First-principles data

SrCu₃O₄ (Pm-3n) by DFT-r2SCAN -> Curie Weiss temperature -252 K
Ag2ReBr6 (R-3) by r2SCAN+rVV10 -> Curie Weiss temperature -155 K
Ti₆ZnBi₂ (P-62m) by DFT-r2SCAN -> Curie Weiss temperature -4.6 K
FeV₃O₈ (Cm) by DFT-r2SCAN -> Curie Weiss temperature -511 K
SnNbF₆ (C2/m) by DFT-r2SCAN -> Curie Weiss temperature 0.26 K
Ni₂Mn₃O₈ (Pmn2₁) by DFT-r2SCAN -> Curie Weiss temperature -190 K, magnon bandwidth 123 meV
CaCrP2O7 (P-1) by r2SCAN+U -> Curie Weiss temperature 7.5 K
MgCo₅MnO₁₂ (P1) by r2SCAN+U+rVV10 -> Curie Weiss temperature -34 K, magnon bandwidth 50 meV
TlSrMnCl5 (C2/c) by r2SCAN+U+rVV10 -> Curie Weiss temperature -1.1 K
AgNi₃O₂F₆ (P-3m1) by DFT-r2SCAN -> Curie Weiss temperature 34 K
Li₃Cr₂TiO₆ (P-1) by DFT-r2SCAN -> Curie Weiss temperature -240 K
Y₃IrO₇ (P2₁/m) by DFT-r2SCAN -> Curie Weiss temperature -101 K
Li₂CdCoF₆ (R3) by r2SCAN+U -> Curie Weiss temperature -0.43 K
RbZnTiCl6 (C2) by r2SCAN+U+rVV10 -> Curie Weiss temperature -1.0 K
LiRuF₆ (R-3) by DFT-r2SCAN -> Curie Weiss temperature -18 K
TiAgAu₄ (Pmmm) by DFT-r2SCAN -> Curie Weiss temperature 161 K
Cs₂Hg₂NiBr₈ (P-1) by r2SCAN+U+rVV10 -> Curie Weiss temperature -13 K
RbKFe2Cl8 (C2/m) by r2SCAN+U+rVV10 -> Curie Weiss temperature -2.1 K
YCoZn (C2/m) by DFT-r2SCAN -> Curie Weiss temperature 796 K
K₂NaMoF₆ (Fm-3m) by r2SCAN+U -> Curie Weiss temperature -1.3 K
GdCrCl₆ (C2) by r2SCAN+U+rVV10 -> Curie Weiss temperature -4.1 K
GaRuSbO₆ (P4₂nm) by DFT-r2SCAN -> Curie Weiss temperature -72 K
CoAuSb2 (P-3m1) by DFT-r2SCAN -> Curie Weiss temperature 56 K
K₅Co₂O₄ (P-1) by DFT-r2SCAN -> Curie Weiss temperature -356 K